Calculated properties

According to DFT-r2SCAN, the (100) surface of FeTe2 (Pa-3) (ending in half a plane of Fe over Te) has an outer atoms move out from slab middle (Fe) of -2.03 Å.
According to DFT-r2SCAN, Li3Ba2TaN4(10-1) (No. 15) (outermost layer Ba, subsurface N) has an outer atoms move out from slab middle (Ba) of -0.10 Å.
According to DFT-r2SCAN, the (110) surface of ZrCr2 (Cmcm) (ending in Zr2Cr over 2 Cr) has an outer atoms move out from slab middle (Cr) of 0.05 Å and an outer atoms move out from slab middle (Zr) of -0.13 Å.
According to DFT-r2SCAN, Co2Ni7(10-10) (No. 162) (outermost layer half a plane of Ni, subsurface CoNi2) has an outer atoms move out from slab middle (Ni) of -0.12 Å.
At the DFT-r2SCAN level, a (110) slab of thorianite (thorium dioxide) (outermost layer half a plane of ThO2, subsurface ThO2) shows an outer atoms move out from slab middle (Th) of -0.23 Å and an outer atoms move out from slab middle (O) of -0.11 Å.
At the DFT-r2SCAN level, Bi6ZrO12(10-11) (No. 148) (outermost layer O, subsurface BiO) shows an outer atoms move out from slab middle (O) of -0.97 Å.
At the DFT-r2SCAN level, Tb2MgGe2(110) (No. 127) (outermost layer half a plane of Mg, subsurface Tb) shows an outer atoms move out from slab middle (Mg) of -0.10 Å.
At the DFT-r2SCAN level, the (010) surface of Ba5Si2N6 (P212121) (ending in Ba over Ba, N and N) (remark: The ionisation energy lies outside the usual range, so it may be wrong) shows an outer atoms move out from slab middle (Ba) of -0.14 Å.